DFT results

Within LDA, NaCl-type lithium bromide is found to have a unit cell volume of 150.6 Å³ and a number of formula units Z of 4.
Within r2SCAN+rVV10, Mo3S4Se2 (space group Cm) is found to have a unit cell volume of 352.0 Å³, a number of atoms in the cell of 18 and a volume per atom of 19.56 Å³.
Within PBE0-1/3, Sn3SSeTe (space group Cm) is found to have a unit cell volume of 348.9 Å³ and a number of atoms in the cell of 12.
Ag2HgSnS2Se2 (space group C2) was studied in r²SCAN, where its unit cell volume (16 atoms) equals 421.1 Å³.
Within PBEsol+D3, carbon dioxide (space group P4_2/mnm) is found to have a unit cell volume of 78.74 Å³, a number of formula units Z of 2 and a volume per atom of 13.12 Å³.
MgAl2SiO6 (space group P-3m1) was studied in rev-vdW-DF2, where its unit cell volume (10 atoms) equals 102.2 Å³.
Within r²SCAN, Sn2Si7C (space group R3m) is found to have a unit cell volume (hexagonal axes, Z = 3) of 617.3 Å³.
LaZr2F11 (space group Ibam) was studied in PBE0, where its unit cell volume (56 atoms) equals 883.1 Å³.
RaCa2Pt (space group Cmcm) was studied in r2SCAN+rVV10, where its unit cell volume (Z = 4) equals 567.0 Å³.
Within CHGNet 0.3.0 (machine-learned potential), rock-salt LaO (space group Fm-3m) is found to have a unit cell volume (Z = 4) of 139.2 Å³.
Within SevenNet-l3i5 (machine-learned potential), Pd5CuP (space group P4/mmm) is found to have a unit cell volume of 105.3 Å³ and a number of atoms in the cell of 7.
Within GGA-PBE, EuSrSeTe (space group R3m) is found to have a unit cell volume (hexagonal axes) of 396.4 Å³ and a number of formula units Z of 3.
Within r2SCAN+U, SrNi2(PO4)2 (space group P-1) is found to have a unit cell volume (Z = 2) of 300.3 Å³.
Within CHGNet 0.3.0 (machine-learned potential), MnO (space group I-4m2) (remark: doubtful) is found to have a unit cell volume (Z = 2) of 56.37 Å³.
A15 Ti3Ir was studied in r2SCAN+SOC, where its unit cell volume equals 124.5 Å³, its number of atoms in the cell equals 8 and its volume per atom equals 15.56 Å³.
Within r2SCAN+rVV10, Eu2Pd6P3 (space group P-62m) is found to have a unit cell volume (Z = 1) of 191.7 Å³.
IrCu (space group R-3m) was studied in GGA-PBEsol, where its unit cell volume (hexagonal axes, Z = 3) equals 77.81 Å³.
Within PET-MAD-S 1.6 (machine-learned potential), Cu2As (space group P4/nmm) is found to have a unit cell volume (Z = 2) of 83.52 Å³.
Within RPBE, rhombohedral lanthanum aluminium oxide is found to have a unit cell volume (hexagonal axes, Z = 6) of 343.2 Å³ and a volume per atom of 11.44 Å³.
Föppl-structure dilithium peroxide was studied in SCAN, where its unit cell volume (8 atoms) equals 62.88 Å³.
Within r²SCAN, EuZnSn (space group Pnma) is found to have a unit cell volume (12 atoms) of 297.8 Å³ and a volume per atom of 24.82 Å³.
Within PET-OMat-S (machine-learned potential), Li4CdN2 (space group R-3m) is found to have a unit cell volume (hexagonal axes) of 236.0 Å³ and a number of atoms in the cell of 21.
Within MACE-MPA-0 (machine-learned potential), Sc2HfRu2 (space group P-3m1) is found to have a unit cell volume (Z = 1) of 98.60 Å³.
Within GGA-PBEsol, sodium metabismuthate (space group R3c) is found to have a unit cell volume (hexagonal axes, 30 atoms) of 417.1 Å³.